DFT results

Formula & Symmetry & Theory & Result \\
\hline
BaCoRhO$_{6}$ & No. 1 & r2SCAN+U and HSE06 & largest longitudinal piezoelectric stress constant 0.21 C/m2; effective d$_{33}$ along the optimum direction 2.5 pC/N; largest shear piezoelectric strain coefficient 7.9 pC/N; magnitude of the hydrostatic piezoelectric strain constant 1.2 pC/N; largest longitudinal piezoelectric voltage constant 13.4 mV m/N; max. coupling kt² 0.2 % \\
Mn$_{3}$TeO$_{8}$ & No. 1 & r2SCAN+U and HSE06 & largest longitudinal piezoelectric stress constant 0.46 C/m2; effective d$_{33}$ along the optimum direction 4.5 pC/N; largest shear piezoelectric strain coefficient 8.7 pC/N; magnitude of the hydrostatic piezoelectric strain constant 1.9 pC/N; largest longitudinal piezoelectric voltage constant 36.3 mV m/N; max. coupling kt² 0.6 % \\
CaSbF5 & Cc & r2SCAN & largest longitudinal piezoelectric stress constant 0.37 C/m2; magnitude of the hydrostatic piezoelectric strain constant 16.9 pC/N; max. coupling kt² 12.3 %; maximum e$_{31}$,f of a clamped film 0.52 C/m2; maximum piezoelectric energy-harvesting figure of merit (FOM) 3.0 GPa \\
hexalithium disilicate (Li$_{6}$Si$_{2}$O$_{7}$) & No. 113 & r2SCAN & largest longitudinal piezoelectric stress constant 0.00 C/m2; effective d$_{33}$ along the optimum direction 0.0 pC/N; largest shear piezoelectric strain coefficient 0.1 pC/N; magnitude of the hydrostatic piezoelectric strain constant 0.0 pC/N; largest longitudinal piezoelectric voltage constant 0.3 mV m/N; max. coupling kt² 0.0 % \\
iron trichloride (FeCl$_{3}$) & No. 149 & r2SCAN+U+rVV10 and HSE06 & largest longitudinal piezoelectric stress constant 0.00 C/m2; effective d$_{33}$ along the optimum direction 0.0 pC/N; largest shear piezoelectric strain coefficient 0.0 pC/N; magnitude of the hydrostatic piezoelectric strain constant 0.0 pC/N; largest longitudinal piezoelectric voltage constant 0.0 mV m/N; max. coupling kt² 0.0 % \\
Zn$_{4}$B$_{6}$O$_{12}$Se & No. 217 & r2SCAN & largest longitudinal piezoelectric stress constant 0.05 C/m2; effective d$_{33}$ along the optimum direction 0.3 pC/N; largest shear piezoelectric strain coefficient 0.4 pC/N; magnitude of the hydrostatic piezoelectric strain constant 0.0 pC/N; largest longitudinal piezoelectric voltage constant 3.8 mV m/N; max. coupling kt² 0.0 % \\
CaNi(AsO4)(OH) & P212121 & r2SCAN+U and HSE06 & largest longitudinal piezoelectric stress constant 0.03 C/m2; effective d$_{33}$ along the optimum direction 0.3 pC/N; largest shear piezoelectric strain coefficient 1.3 pC/N; magnitude of the hydrostatic piezoelectric strain constant 0.0 pC/N; largest longitudinal piezoelectric voltage constant 3.8 mV m/N; max. coupling kt² 0.0 % \\
SrMg3TiN4 & Cm & r2SCAN & largest longitudinal piezoelectric stress constant 0.58 C/m2; effective d$_{33}$ along the optimum direction 3.4 pC/N; largest shear piezoelectric strain coefficient 5.3 pC/N; magnitude of the hydrostatic piezoelectric strain constant 2.6 pC/N; largest longitudinal piezoelectric voltage constant 24.5 mV m/N; max. coupling kt² 1.2 % \\
lithium tellurate (Li$_{2}$TeO$_{4}$) & No. 91 & r2SCAN & largest longitudinal piezoelectric stress constant 0.00 C/m2; effective d$_{33}$ along the optimum direction 0.0 pC/N; largest shear piezoelectric strain coefficient 1.5 pC/N; magnitude of the hydrostatic piezoelectric strain constant 0.0 pC/N; largest longitudinal piezoelectric voltage constant 0.0 mV m/N; max. coupling kt² 0.0 % \\
LN-type zinc metatitanate & - & r2SCAN & largest longitudinal piezoelectric stress constant 3.13 C/m2; effective d$_{33}$ along the optimum direction 20.0 pC/N; largest shear piezoelectric strain coefficient 38.4 pC/N; magnitude of the hydrostatic piezoelectric strain constant 8.8 pC/N; largest longitudinal piezoelectric voltage constant 53.3 mV m/N; max. coupling kt² 11.0 % \\
rubidium iodate (RbIO$_{3}$) & No. 160 & r2SCAN & largest longitudinal piezoelectric stress constant 1.07 C/m2; effective d$_{33}$ along the optimum direction 24.8 pC/N; largest shear piezoelectric strain coefficient 38.9 pC/N; magnitude of the hydrostatic piezoelectric strain constant 26.5 pC/N; largest longitudinal piezoelectric voltage constant 298 mV m/N; max. coupling kt² 29.4 % \\
MnInTeO$_{6}$ & No. 7 & r2SCAN+U and HSE06 & largest longitudinal piezoelectric stress constant 0.68 C/m2; effective d$_{33}$ along the optimum direction 5.8 pC/N; largest shear piezoelectric strain coefficient 9.2 pC/N; magnitude of the hydrostatic piezoelectric strain constant 3.3 pC/N; largest longitudinal piezoelectric voltage constant 44.5 mV m/N; max. coupling kt² 1.1 % \\
Cu$_{2}$ZnHfS$_{4}$ & No. 121 & r2SCAN & largest longitudinal piezoelectric stress constant 0.11 C/m2; effective d$_{33}$ along the optimum direction 1.9 pC/N; largest shear piezoelectric strain coefficient 3.8 pC/N; magnitude of the hydrostatic piezoelectric strain constant 0.0 pC/N; largest longitudinal piezoelectric voltage constant 20.7 mV m/N; max. coupling kt² 0.1 % \\
CuAu-ordered GaAlN$_{2}$ & - & r2SCAN & largest longitudinal piezoelectric stress constant 0.50 C/m2; effective d$_{33}$ along the optimum direction 1.4 pC/N; largest shear piezoelectric strain coefficient 2.6 pC/N; magnitude of the hydrostatic piezoelectric strain constant 0.0 pC/N; largest longitudinal piezoelectric voltage constant 17.7 mV m/N; max. coupling kt² 0.7 % \\
MgCdO2 & R3m & r2SCAN & largest longitudinal piezoelectric stress constant 0.94 C/m2; effective d$_{33}$ along the optimum direction 10.3 pC/N; largest shear piezoelectric strain coefficient 18.9 pC/N; magnitude of the hydrostatic piezoelectric strain constant 1.6 pC/N; largest longitudinal piezoelectric voltage constant 124 mV m/N; max. coupling kt² 7.0 % \\
ZnCl2 & Pna21 & r2SCAN+rVV10 and r2SCAN & largest longitudinal piezoelectric stress constant 0.27 C/m2; effective d$_{33}$ along the optimum direction 9.5 pC/N; largest shear piezoelectric strain coefficient 18.8 pC/N; magnitude of the hydrostatic piezoelectric strain constant 1.2 pC/N; largest longitudinal piezoelectric voltage constant 181 mV m/N; max. coupling kt² 3.9 % \\